DFT results

Mo6Sn2O (P-3m1) by GGA-PBEsol -> cell volume V (9 atoms) 136.7 Å³
La2Pd3Sn4Ge (P-4m2) by r²SCAN -> cell volume V 232.0 Å³, number of formula units Z 1
LiBC (P63/mmc) by r²SCAN+rVV10 -> cell volume V (6 atoms) 45.30 Å³
Al<sub>4</sub>InSbP<sub>4</sub> (Cm, no. 8) by SevenNet-l3i5 (machine-learned potential) -> cell volume V 471.6 Å³, number of formula units Z 2, volume per atom 23.58 Å³
calcite-type GaBO<sub>3</sub> (R-3c, no. 167) by r²SCAN -> cell volume V (hexagonal axes) 257.1 Å³, number of atoms in the cell 30
CdAg<sub>2</sub>GeS<sub>4</sub> (Pc, no. 7) by r²SCAN+rVV10 -> cell volume V 362.7 Å³, number of formula units Z 2, volume per atom 22.67 Å³
Ca2ZnGe2O7 (P-421m) by r²SCAN -> cell volume V 326.6 Å³, number of atoms in the cell 24
monoclinic Cd₄SSeTe₂ (#6) by rev-vdW-DF2 -> cell volume V 203.6 Å³, number of formula units Z 1
Sc3GaN4 (Pm) by GGA-PBE -> cell volume V 104.7 Å³, number of formula units Z 1, volume per atom 13.09 Å³
Al<sub>6</sub>Pd<sub>3</sub>Fe<sub>2</sub>Li (P4mm, no. 99) by r²SCAN -> cell volume V (Z = 2) 319.9 Å³, volume per atom 13.33 Å³
Cs2SeN2 (R-3m) by AM05 -> cell volume V (hexagonal axes) 463.7 Å³, number of atoms in the cell 15
Gd<sub>2</sub>O<sub>2</sub>Se (P-3m1, no. 164) by GGA-PBEsol -> cell volume V (Z = 1) 87.55 Å³
InGa3P2Sb2 (P3m1) by r²SCAN+D3(BJ)-ATM -> cell volume V 204.4 Å³, number of atoms in the cell 8
SnCoLa<sub>2</sub> (R3m, no. 160) by LDA -> cell volume V (hexagonal axes, Z = 3) 277.2 Å³, volume per atom 23.10 Å³
MgAgN (Pnma) by PET-MAD-S 1.6 (machine-learned potential) -> cell volume V (Z = 4) 158.8 Å³
InAs (P4/nmm, no. 129) by PBE+D3(BJ) -> cell volume V (Z = 2) 93.47 Å³
SnZn<sub>6</sub>O<sub>8</sub> (Fm-3m, no. 225) by LDA -> cell volume V 614.4 Å³, number of atoms in the cell 60
W<sub>4</sub>VNb<sub>5</sub> (P4/mmm, no. 123) by GGA-PBEsol -> cell volume V 162.8 Å³, number of formula units Z 1
Ru<sub>2</sub>WZr<sub>3</sub>Si<sub>3</sub> (Amm2, no. 38) by GGA-PBE -> cell volume V 292.8 Å³, number of atoms in the cell 18
ordered GaP<sub>0.4</sub>As<sub>0.2</sub>Sb<sub>0.4</sub> (I-4m2, no. 119) by revTPSS -> cell volume V 479.3 Å³, number of atoms in the cell 20, volume per atom 23.97 Å³
Cd<sub>6</sub>SeTe<sub>5</sub> (P3m1, no. 156) by r²SCAN -> cell volume V (Z = 1) 410.1 Å³, volume per atom 34.17 Å³
Li2MgHgF6 (P4/mmm) by rev-vdW-DF2 -> cell volume V 157.0 Å³, number of formula units Z 1
Ti<sub>3</sub>Zn<sub>2</sub>O<sub>8</sub> (P6<sub>3</sub>mc, no. 186) by r²SCAN -> cell volume V (26 atoms) 283.1 Å³
MgSb<sub>2</sub>F<sub>8</sub> (C2/m, no. 12) by rVV10 -> cell volume V (Z = 2) 317.3 Å³